r²SCAN+rVV10 gives Ti2MnTe6 [C2/m] a Mn 3d orbital occupancy per atom of 5.5, an occupied Mn 3d band centre relative to EF of -3.38 eV, a Ti 3d orbital occupancy per atom of 2.8, an occupied Ti 3d band centre relative to EF of -2.31 eV, a Te 5s orbital occupancy per atom of 1.9 and an occupied Te 5s band centre relative to EF of -11.19 eV.
DFT-LDA predicts that TlLaS2 [R-3m] (constrained to the LaTlSe2 lattice) has an electron band mass of 0.82 m₀.
HSE gives Si on Hf's site next to Ti on Hf's site in HfO2 [Pca21] (remark: the host may rearrange around Si_Hf–Ti_Hf(+2)) an E_bind for Si_Hf^+1 + Ti_Hf^+1 → (Si_Hf–Ti_Hf)^+2 (energy released on pairing) of 0.47 eV.
LDA (VWN) gives Xe [Im-3m] an electron band mass of 0.45 m₀.
PBE0 predicts that HfBa2S4 [I4/mmm] has a V/N of 27.3 Å³/atom.
EAM (force field) predicts that ordered W0.5Mo0.5Pt2 [P4/mmm] has a GH of 38.31 GPa, an E_VRH of 108.0 GPa, a C11 of 261.0 GPa, a C12 of 144.6 GPa, a C13 of 187.1 GPa and a C33 of 218.8 GPa.
DD-RSH-CAM gives Sn on Sb's site in BaSbO2Cl [Cmcm] a donor level (+1/0) above Ev of 1.63 eV, a donor level (+1/0) below Ec of 3.45 eV, an acceptor level (0/−1) above Ev of 2.19 eV and an acceptor level (0/−1) below Ec of 2.88 eV.
r²SCAN gives Nd2La4O9 [C2/m] a bulk modulus B0 of 125 GPa.
r²SCAN predicts that Be2PbK2F8 [R-3m] has a hull distance of 0.0 meV per atom, a cohesive energy of 4.69 eV atom⁻¹, a density of 4.39 g/cm3 and a formation energy E_f calculated with spin–orbit coupling (SOC) of -3.184 eV atom⁻¹. As measured, it has a density of 4.29 g/cm³ (palmierite type, X-ray diffraction).
r²SCAN+U predicts that FeBiO4 [I41/a] has a Fe-projected spin moment magnitude from a calculation with spin-orbit coupling of 3.82 Bohr magnetons.
optB86b-vdW gives a (0 1 0)-oriented surface of Cd2MgSTe2 [Imm2] (19.9 Å thick layer) a calculated Eg (direct) of 1.246 eV.
r²SCAN+U predicts that NaBiFeTaO6 [R3] has a density of 7.61 g/cm3 and a formation energy ΔEcp relative to the most competing phases of 46 meV per atom.
r²SCAN predicts that Ni6Co6W2NbTa [Imm2] has a formation energy of -0.07 eV atom⁻¹.
r²SCAN+rVV10 with HSE06 band edges gives Si on Al's site in Ga3AlSb4 [P-43m] (remark: further charges may be stable) a donor level (+1/0) above Ev of 1.05 eV and a donor level (+1/0) below Ec of 0.01 eV.
HSE06 on a learned potential's paths gives migration of the oxygen vacancy in SnSr2O4 [Cmce] (ion charge: -2, path: the easiest) an activation barrier for hopping of 0.38 eV.
HSE06+D3 predicts that C16H10HgN4S4 [C2] ((001) in-plane biaxial strain of -1.6%) has a calculated bandgap energy of 3.52 eV.
HSE gives CuAu-I-type GaSb0.5As0.5 a calculated direct band gap of 0.66 eV, a calculated Eg^SOC of 0.46 eV and a calculated lowest direct bandgap including spin-orbit interaction of 0.46 eV. Measurements on GaSb0.5As0.5 (alloy, F-43m) find a band gap of 0.81 eV.
GGA-PBEsol gives TaWMoP3 [R3] a lowest zone-center optical phonon frequency (negative if imaginary) of 151.3 1/cm.
r²SCAN predicts that Ca2MgIrO6 [C2/m] has an Ir 5d orbital occupancy per atom of 6.0, a VBM-referenced center of mass of the occupied Ir 5d partial DOS of -5.35 eV, an O 2p orbital occupancy per atom of 5.1 and a VBM-referenced center of mass of the occupied O 2p partial DOS of -3.02 eV.
HSE gives SrCaAl2 [Amm2] a bulk modulus B0 of 27 GPa.
r²SCAN+rVV10 predicts that C7H7BBr2O4 [P-1] has a hull distance of 251 meV per atom, a cohesive energy of 4.86 eV atom⁻¹ and a density of 2.17 g/cm3.
HSE predicts that ZrGeO4 [Pmn21] (constrained to the TiGeO4 lattice) has a calculated Eg (direct) of 4.520 eV.
GGA-PBEsol gives Ti2Th2AlRbO10 [P21/c] a density of 6.53 g/cm3 and a formation energy ΔEcp relative to the most competing phases of 67 meV per atom.
r²SCAN gives Al10MgCa4C10 [R3m] a shear elastic modulus of 113 GPa and an E of 264 GPa.
r²SCAN predicts that zinc at an interstitial site (Zn_i) in amorphous SiO2 (site-averaged, EF at VBM, referenced to hcp Zn) (remark: the same calculation in HSE06 failed its lab check; a learned potential made the glass) has a defect formation enthalpy in charge state +2 of -2.95 eV, a defect formation enthalpy in charge state +1 of -0.99 eV and a defect formation enthalpy in charge state 0 of 1.61 eV.
GGA-PBEsol gives a neutral Ag vacancy (site 2 of 2) in RbAgBr3 [I4/m] (30-atom cell) a density of states N(E) averaged over approximately EF ± 0.4 eV of 0.360 states/eV per atom.
r²SCAN predicts that ordered Fe3Ga0.2Al0.8 [P4/mmm] has a shear elastic modulus of 47.2 GPa, an E of 130 GPa, a ν of 0.37, a density of 6.98 g/cm3, an incompressibility K of 171 GPa and a universal anisotropic index of 35.
GGA-PBEsol gives PtTa4 [C2/m] a formation energy of -0.21 eV atom⁻¹.
r²SCAN gives Pd7Ni5 [C2/m] a Ni-3d N(EF) per eV per Ni atom of 0.96 and a Pd-4d N(EF) per eV per Pd atom of 0.49.
r²SCAN+rVV10 predicts that amorphous GeSbTeSe (atomic ratio Ge:Sb:Te:Se = 22:9:45:24) (remark: a learned potential made the glass) has an electronic dielectric constant of 13.2 and a static dielectric constant ε0 of 25.5.
r²SCAN gives Al6NbZr [P4/mmm] a density of 4.33 g/cm3, a formation energy ΔEcp relative to the most competing phases of 22 meV per atom, a cohesive energy of 4.69 eV atom⁻¹ and a N(EF) of 0.22 per eV per atom.
r²SCAN+rVV10 predicts that Fm-3m Pt(111) on P63mc PbI2(0001) [4H polytype] (remark: this method failed a lab check: work of separation) has an interface separation energy of 0.576 J/m2.